DFT results

Task: estimate the r2SCAN+rVV10 result for rhombohedral zinc metatitanate (10-14) covered by orthorhombic yttrium orthoferrite (100).
Answer: work per unit area to separate the interface into two free surfaces 1.98 J m⁻², shortest distance across the interface 1.96 Å and interface dipole potential step ΔV -0.78 eV

Task: estimate the r2SCAN+rVV10 result for tetragonal Sr2ZnN2(001) covered by cubic barium oxide (100).
Answer: work per unit area to separate the interface into two free surfaces 1.45 J m⁻², shortest distance across the interface 2.51 Å and interface dipole potential step ΔV 0.123 eV

Q: What does r2SCAN+rVV10 give for Fm-3m Li2Te(111) on F-43m ZnSe(100), fit 4?
A: The work per unit area to separate the interface into two free surfaces is 0.595 J m⁻², the shortest distance across the interface is 2.52 Å and the interface dipole potential step ΔV is -1.22 eV.

Task: estimate the r2SCAN+rVV10 result for hexagonal boron nitride (0001) covered by rhombohedral molybdenum disulfide (0001).
Answer: work per unit area to separate the interface into two free surfaces 0.341 J m⁻², shortest distance across the interface 3.37 Å and interface dipole potential step ΔV 0.238 eV

Task: estimate the r2SCAN+rVV10 result for Cu(111) on V2C(111) (ζ-Fe2N structure).
Answer: reversible work per unit area to separate the interface into two free surfaces 3.16 J m⁻², W_ad (capped at 2γ_metal) 3.16 J m⁻², Young's contact angle 45 degrees and vertical distance across the interface 1.47 Å

Task: estimate the r2SCAN+rVV10 result for monoclinic bismuth oxide (010) covered by orthorhombic germanium monosulfide (100), coincidence cell 2.
Answer: work per unit area to separate the interface into two free surfaces 0.381 J m⁻², shortest distance across the interface 1.88 Å and interface dipole potential step ΔV 1.23 eV

Task: estimate the r2SCAN+rVV10 result for P4/nmm BiOBr(001) on Pnma BiCuS2(001).
Answer: work per unit area to separate the interface into two free surfaces 0.269 J m⁻², shortest distance across the interface 3.45 Å and interface dipole potential step ΔV -0.00133 eV

Q: What does r2SCAN+rVV10 give for tetragonal InGaAs2(001) [zincblende (100)] covered by cubic zinc telluride (100), coincidence cell 4?
A: The work per unit area to separate the interface into two free surfaces is 1.57 J m⁻², the shortest distance across the interface is 2.41 Å and the interface dipole potential step ΔV is -0.0573 eV.